[r2SCAN meta-GGA] CaGa2Al4 (#136): unscreened plasma energy of the conduction electrons = 5.44 eV, minimum unscreened plasma energy over polarizations = 4.72 eV, lowest plasmon energy = 14.17 eV, −Re(ε)/Im(ε) at a wavelength of 633 nm = 0.61, total solar absorptance of an opaque surface = 27 %, fraction of daylight transmitted by a 10-nm-thick film = 11 %
[r2SCANh] BaZr2Ti4O13 (#12): electronic part of the relative permittivity (εel) = 4.39, frequency of the softest optical mode at the Brillouin-zone center = -146 cm-1, ω_max(Γ) with LO–TO splitting = 1043 cm-1
[optB88-vdW] ZrAg2 (#139): lowest optical phonon frequency at Γ (imaginary shown as negative) = 130.6 cm-1
[r2SCAN+rVV10] InNbF8 (P21212): calculated E_gap = 5.92 eV
[r2SCAN meta-GGA] Ba3Bi2O6 (#139), (100) facet: surface energy = 0.37 J/m^2
[r2SCAN meta-GGA] ZnIr2S4 (#227): me* = 0.48 m₀
[r2SCAN+U] RbMnP3O9 (#62): minimum phosphorus–oxygen bond distance d_min = 1.47 Å, minimum manganese–oxygen bond distance d_min = 2.12 Å, minimum rubidium–oxygen bond distance d_min = 2.94 Å
[r2SCAN with spin–orbit coupling] CdI2-type VI2: orbital contribution to the V magnetic moment with spins oriented along the a axis = 0.016 μB
[r2SCAN meta-GGA] Al2S3 (#167): average on-site force constant of Al = 139 N/m, average on-site force constant of S = 160 N/m
[r2SCAN meta-GGA] Ca3Pt4Si4 (#71), (100) facet, outermost layer Ca3Pt4Si4, subsurface Ca3Pt4Si4: direction-averaged surface stress (tensile positive) = 1.1 N/m
[r2SCAN meta-GGA] TiIr (#65): K0 = 242 GPa
[N12] FeRuAu2O8 (#82): electronic DOS in a window of about ±0.4 eV centered on the Fermi energy = 0.418 states/eV per atom, spin polarisation of the electronic states near the Fermi level = 18.10 %, maximum local spin moment = 0.760 μB
[r2SCAN meta-GGA] MgPd6Cu2 (#136): formation energy from the elements = -0.25 eV/atom
[DFT-LDA] CrPt3 (#139), +−+− spin arrangement: electronic DOS in a window of about ±0.4 eV centered on the Fermi energy = 1.069 states/eV per atom, maximum local spin moment = 2.126 μB, ΔE relative to the FM-initialised state = -66.05 meV per Cr atom; vs measured: CrPt3 (Pm-3m): ordered moment = 2.22 μB (for Cr, 300 K, ordered alloy)
[r2SCAN meta-GGA] Ca2Pt7GaSi3 (#119), hafnium-on-calcium substitution (Hf_Ca), substitution level 1/4: energy of substitution = 0.75 eV
[PET-OMat-S (machine-learned potential)] Hg2Cd3S4Se (R3m), +3% biaxial strain in the (0001) plane: lowest optical phonon frequency at Γ (imaginary shown as negative) = 22.18 cm-1